Simulation summary

| crystal | symmetry | case | theory | remark | result | measured |
|---|---|---|---|---|---|---|
| rhombohedral ZnAlAsSe | R3m | V_Zn, in the growth regime where the defect forms most readily | r2SCAN with HSE06 band edges | further charges may be stable | formation energy at the VBM for charge state -1 2.41 eV; formation energy at the VBM for charge state -2 3.71 eV | - |
| triclinic FrSnSe2S | P-1 | - | r2SCAN+rVV10 | - | Vzz(Fr) 10.8 ×10²¹ V/m²; EFG asymmetry parameter η at the Fr site 0.63; Vzz(Sn) -6.52 ×10²¹ V/m²; EFG asymmetry parameter η at the Sn site 0.45; Vzz(S) 11.5 ×10²¹ V/m²; EFG asymmetry parameter η at the S site 0.90 | - |
| Rb8O3F2 | C2/m | - | r2SCAN+rVV10 shifted to the HSE06 gap | - | calculated absorption onset relative to the band gap 0.21 eV; direct optical absorption onset E_onset at 10 μm⁻¹ 2.99 eV; coefficient of direct absorption for 589 nm light 0.85 per μm; theoretical maximum power conversion efficiency of a 0.5 μm thick solar cell from direct absorption 18.9 % | - |
| ZnS | P3m1 | - | GW (G0W0 from PBE) | - | calculated direct band gap 3.358 eV | ZnS (zincblende, F-43m): band gap 3.66 eV (300 K) |
| Na3AcBi2Te6 | C2/m | - | r2SCAN+rVV10 | - | Bi 6s PDOS per atom integrated over occupied states 2.0; occupied Bi 6s band center relative to the valence band maximum -10.13 eV; Bi 6p PDOS per atom integrated over occupied states 2.5; Ac 6d PDOS per atom integrated over occupied states 1.9; Ac 5f PDOS per atom integrated over occupied states 0.4; occupied Ac 5f band center relative to the valence band maximum -2.52 eV | - |
| rhombohedral potassium samarium oxide (KSmO2) | R-3m | uniaxially strained by +1.5% along [11-20] | CHGNet 0.3.0 (machine-learned potential) | - | elastic strain energy 1.696 meV atom⁻¹; uniaxial stress (tension positive) 1.984 GPa | - |
| body-centered cubic Ti | - | - | PBEsol+DMFT | - | largest persistent d-electron local moment in the paramagnet 0.375 μB; largest instantaneous d-shell moment m_inst 1.723 μB; quasiparticle mass renormalisation 1.324 | - |
| rhombohedral Mo2W2Cr9 intermetallic | R3m | - | PBEsol | - | calculated band gap 0.00 eV | - |
| tetragonal Ce2IrIn8 intermetallic | P4/mmm | - | r2SCAN | - | average partial charge on cerium by Bader partitioning 1.22 e; average partial charge on iridium by Bader partitioning -1.37 e; average partial charge on indium by Bader partitioning -0.13 e | - |
| NaAc2OsO6 | P21/c | - | r2SCAN | - | Weiss temperature θW -95 K | - |
| Mg2TiVWN5 | P63mc | - | r2SCAN | - | heat of formation -1.30 eV atom⁻¹ | - |
| triclinic gadolinium vanadium oxide (GdVO3) | P-1 | - | r2SCAN+U | - | stiffness coefficient c11 261 GPa; stiffness coefficient c12 153 GPa; stiffness coefficient c13 106 GPa; stiffness coefficient c22 246 GPa; stiffness coefficient c23 107 GPa; stiffness coefficient c33 224 GPa | - |
| AuBe5-type ZrNi5 | F-43m | - | PBEsol | - | magnetic moment 0.06 μB/atom | - |
| tetragonal LaAg4Ga2 intermetallic | I4/mmm | - | PET-OMat-S (machine-learned potential) | - | lowest optical phonon frequency at Γ (imaginary shown as negative) 18.73 cm^-1 | - |
| triclinic UPCl10 | P-1 | - | r2SCAN+rVV10 | - | me* (DOS) 5.0 m₀; effective density of states in the conduction band at 300 K 2.8e+20 cm^-3; splitting between the lowest CB and the next like-spin CB 0.00 eV; energy offset to the CBM of the other spin channel 0.29 eV; density of states effective mass of holes 16 m₀; effective density of states in the valence band at 300 K 1.7e+21 cm^-3 | - |
| BaSn(BO3)2 | R-3 | (0001) surface | r2SCAN | - | surface energy γ 0.87 J/m2 | - |
| Cs2InVBr6 | Fm-3m | - | r2SCAN+U+rVV10 | - | Cs 5p PDOS per atom integrated over occupied states 6.0; occupied Cs 5p band center relative to the valence band maximum -8.17 eV; In 5s PDOS per atom integrated over occupied states 1.8; occupied In 5s band center relative to the valence band maximum -2.65 eV; In 5p PDOS per atom integrated over occupied states 1.0; V 3d PDOS per atom integrated over occupied states 3.5 | - |
| monoclinic NaRe2O2F6 | C2/m | - | r2SCAN | - | CIELAB lightness L* 68; redness (a*) 0.00; CIELAB b* -2; metric chroma C*ab 2 | - |
| Pt4Ge | Cmmm | - | LDA | - | calculated band gap 0.00 eV | - |
| o'-P2O5 | Pnma | F on O's site, site 4c at 0.14 0.25 0.66 | HSE06 | - | trap level Et − Ev (−/+) 4.55 eV; trap depth Ec − Et (−/+) 2.88 eV | - |
| Ni9SiSb2 | P4/mmm | - | r2SCAN | - | heat of formation -0.19 eV atom⁻¹ | - |
| monoclinic Bi4In4O15(OH) | Pm | ISPIN = 1 | r2SCAN | - | calculated band gap 0.00 eV | - |
| monoclinic Y2Cu3Al9 intermetallic | C2/c | - | r2SCAN | - | maximum ρλ over the transport axes 33.0 ×10⁻¹⁶ Ω m² | - |
| tetragonal lithium copper oxide (LiCuO) | I4/mmm | - | r2SCAN | - | average partial charge on lithium by Bader partitioning 0.89 e; average partial charge on copper by Bader partitioning 0.47 e; average partial charge on oxygen by Bader partitioning -1.36 e | - |
| Sr2CaBN3 | P4/mmm | La on Ca's site | HSE06 | - | trap level Et − Ev (0/+) 1.70 eV; trap depth Ec − Et (0/+) 0.00 eV | - |
| monoclinic C8H6AgNO2 | P2_1/c | - | r2SCAN+rVV10 | - | me* (DOS) 7.3 m₀; effective density of states in the conduction band at 300 K 5e+20 cm^-3; E_CB2 − E_CB1 0.00 eV; valence-band hole effective mass 7.5 m₀; density of states effective mass of holes 7.2 m₀; effective density of states in the valence band at 300 K 4.9e+20 cm^-3 | - |
| Ba2Au4In3Bi | P-4m2 | - | r2SCAN | - | CIELAB lightness L* 84; redness (a*) 0.00; CIELAB b* 4; metric chroma C*ab 4 | - |
| Nb3V4Sn2 | P-3m1 | - | PET-MAD-S 1.6 (machine-learned potential) | - | bulk elastic modulus 142 GPa | - |
| TiNbC | R-3m | - | r2SCAN | - | Vzz(Ti) 1.40 ×10²¹ V/m²; EFG asymmetry parameter η at the Ti site 0.00; abs(CQ) for Ti 8.37 MHz; maximum titanium nuclear quadrupole resonance (NQR) frequency 1.79 MHz; Vzz(Nb) -1.52 ×10²¹ V/m²; EFG asymmetry parameter η at the Nb site 0.00 | - |
| Nb2Co2In | Cmmm | - | r2SCAN | - | magnetic moment 0.00 μB/atom | - |
| orthorhombic aluminum tantalum oxide (AlTaO4) | Pbcn | - | r2SCAN+SOC | - | bandgap (r2SCAN, SOC included) 3.88 eV | - |
| Hf2CrIn | P4/mmm | +0.8% uniaxial strain along [100] | PBEsol+DMFT | - | largest persistent d-electron local moment in the paramagnet 0.350 μB; largest instantaneous d-shell moment m_inst 1.881 μB; quasiparticle mass renormalisation 1.216 | - |